Computed values

CaCdNi4O8 (space group #216) by LDA → unit cell volume (Z = 4) 591.5 Å³, volume per atom 10.56 Å³